Calculated properties

La4Ag3Zn (P4/mmm), at 8 GPa / r2SCAN / mean atomic volume: 24.3 Å³/atom